Simulation summary

## Li2BaP2O7 (C2/c)
r2SCAN shifted to the HSE06 gap results
onset of direct absorption at 1 per μm: 8.14 eV
theoretical onset above band gap: 0.71 eV
onset of direct absorption at 10 per μm: 8.89 eV
direct absorption at 589 nm: 0.00 per μm
efficiency of an ideal solar cell 0.5 μm thick by direct absorption: 0.0 %

## Gd1 P2 S6 Tl1 (P21)
r2SCAN+rVV10 shifted to the HSE06 gap results
onset of direct absorption at 1 per μm: 3.23 eV
theoretical onset above band gap: 0.59 eV
onset of direct absorption at 10 per μm: 3.99 eV
direct absorption at 589 nm: 0.00 per μm
efficiency of an ideal solar cell 0.5 μm thick by direct absorption: 2.5 %

## CaY2F8 (Fmm2)
r2SCAN shifted to the HSE06 gap results
onset of direct absorption at 1 per μm: 9.71 eV
theoretical onset above band gap: 0.21 eV
onset of direct absorption at 10 per μm: 10.19 eV
direct absorption at 589 nm: 0.00 per μm
efficiency of an ideal solar cell 0.5 μm thick by direct absorption: 0.0 %

## Co1 O10 P2 V2 (P21/c)
r2SCAN+U shifted to the HSE06 gap results
onset of direct absorption at 1 per μm: 3.40 eV
theoretical onset above band gap: 0.03 eV
onset of direct absorption at 10 per μm: 4.63 eV
direct absorption at 589 nm: 0.00 per μm
efficiency of an ideal solar cell 0.5 μm thick by direct absorption: 1.3 %

## Ca1 Ga2 Se4 (I422)
r2SCAN+rVV10 shifted to the HSE06 gap results
onset of direct absorption at 1 per μm: 3.50 eV
theoretical onset above band gap: 0.87 eV
onset of direct absorption at 10 per μm: 3.75 eV
direct absorption at 589 nm: 0.00 per μm
efficiency of an ideal solar cell 0.5 μm thick by direct absorption: 1.3 %

## C11H8O4 (P-1)
r2SCAN+rVV10 shifted to the HSE06 gap results
onset of direct absorption at 1 per μm: 3.44 eV
theoretical onset above band gap: 0.28 eV
onset of direct absorption at 10 per μm: 3.47 eV
direct absorption at 589 nm: 0.00 per μm
efficiency of an ideal solar cell 0.5 μm thick by direct absorption: 1.4 %

## Ba1 Nb2 O8 Ti1 (C2/m)
r2SCAN shifted to the HSE06 gap results
onset of direct absorption at 1 per μm: 4.81 eV
theoretical onset above band gap: 0.28 eV
onset of direct absorption at 10 per μm: 5.10 eV
direct absorption at 589 nm: 0.00 per μm
efficiency of an ideal solar cell 0.5 μm thick by direct absorption: 0.0 %

## F6 Fr1 Ni1 Zn1 (Imma)
r2SCAN+U shifted to the HSE06 gap results
onset of direct absorption at 1 per μm: 3.04 eV
theoretical onset above band gap: 0.11 eV
onset of direct absorption at 10 per μm: 3.37 eV
direct absorption at 589 nm: 0.00 per μm
efficiency of an ideal solar cell 0.5 μm thick by direct absorption: 4.1 %